Calculated properties

- parawollastonite (calcium metasilicate) in P2$_{1}$/c, Ca vacancy (V$_\text{Ca}$), site 4e at 0.03 0.12 0.25: hybrid DFT (HSE06) transition level above valence band (+2/+1) 0.93 eV, transition level below conduction band (+2/+1) 5.78 eV
- YWB$_{4}$ in Pbam, H at an interstitial site (H$_\text{i}$): DD-RSH-CAM transition level above valence band (+1/0) 0.33 eV, transition level below conduction band (+1/0) 0.00 eV
- AgCd$_{2}$GaSe$_{4}$ in I$\bar{4}$2m, Ga vacancy (V$_\text{Ga}$): hybrid DFT (HSE06) (remark: further charges may be stable) transition level above valence band (+3/+2) 0.01 eV, transition level below conduction band (+3/+2) 1.43 eV, transition level above valence band (+2/+1) 0.26 eV, transition level below conduction band (+2/+1) 1.19 eV, transition level above valence band (+1/0) 0.41 eV, transition level below conduction band (+1/0) 1.03 eV
- Cu2HfSe3 in C2/m, Mg on Cu's site, site 4i at 0.04 0 0.16: r²SCAN with HSE06 band edges transition level above valence band (+1/0) 1.21 eV, transition level below conduction band (+1/0) 0.06 eV